With PBEsol+SOC, we obtain for tetragonal NpSbTe (space group #129) (remark: other calculations of this phase find no net moment) a total spin moment per formula unit of 3.38 μB. Calculations on BeSn(BO3)2 (space group R-3) with r2SCAN yield a total spin moment of 0.00 μB per formula unit. Calculations on rhombohedral rubidium hexafluoroiridate(V) (space group #166) with WC (remark: other calculations of this phase find no net moment) yield a total spin moment of 2.0 μB/formula unit. Calculations on orthorhombic Pd₅Co₄Fe₃ (space group #47) with LDA (remark: another spin order may be lower) yield a net magnetic moment of 17.49 μB/formula unit. With r2SCAN, we obtain for orthorhombic UAcPO₂ (space group #63) a net moment per formula unit of 0.00 μB. With WC, we obtain for hexagonal AgCu₃Co₄ (space group #187) (remark: another spin order may be lower) a net moment per formula unit of 6.28 μB. With HSE06, we obtain for cubic CoCr₃ (space group #223) a net magnetic moment per formula unit of 2.98 μB. With HSE12s, we obtain for cubic AlNiPdRh (space group #216) (remark: doubtful: the run may have ended in a false, metastable or unconverged electronic or spin state; other calculations of this phase find no net moment) a net magnetic moment of 1.43 μB per formula unit.